B1 Li3 O5 Si1 in No. 1 | HSE06 hybrid DFT | calculated direct band gap 7.76 eV